Calculated properties

Ba₃PtIn (C2/m) by r2SCAN => computed Eg (with SOC) 0.00 eV
BaTaO₃ (Pm3̄m) by r2SCAN => atomic volume 13.7 A^3/atom
CaAuGe₂ (Cmcm) by r2SCAN => unscreened Drude plasma energy 4.44 eV, lowest of the three principal unscreened plasma energies 2.04 eV, lowest plasmon energy 13.42 eV, solar absorptance of an opaque sample 42 %, daylight transmission at 10 nm thickness 36 %, hyperbolic spectral bandwidth Δ(ħω) 0.00 eV
Li₂CdSnS₄ (Pmn2₁) by r2SCAN => bandgap pressure coefficient αP 54.1 meV/GPa, computed dE_g/d ln V -2.11 eV, computed direct-gap volume deformation potential aV -2.11 eV, B 39.1 GPa
EuGdCuO₄(100) surface (I4mm) by r2SCAN+U+rVV10 => surface energy 1.58 J/m2
ScP2S6 (R3), at 600 K by r2SCAN+rVV10 (remark: metallic, and in good metals electrons carry most of the heat; the lattice part leaves out scattering by electrons, so may be too high) => intragranular κ_lat along the a axis (grain size 100 nm) 1.6 W/m·K, lattice contribution to the thermal conductivity along b within one grain of size 100 nm 1.6 W/m·K, lattice thermal conductivity along the c axis within a single 100 nm grain 0.53 W/m·K
FePdP (P4/nmm), (100) surface, 7.2 Å film by PBEsol+DMFT => largest paramagnetic-state d-shell local moment at long times 1.709 μB, largest instantaneous d-shell moment m_inst 2.273 μB, ratio of the quasiparticle effective mass to the band mass 2.870
zinc arsenate (Zn₃(AsO₄)₂) (P2₁/c), hole transport by r2SCAN + SOC => S at carrier concentration 1e+18 cm⁻³ and T = 600 K 716 uV/K, S at carrier concentration 1e+19 cm⁻³ and T = 600 K 518 uV/K, S at carrier concentration 1e+20 cm⁻³ and T = 600 K 321 uV/K, S at carrier concentration 1e+21 cm⁻³ and T = 600 K 138 uV/K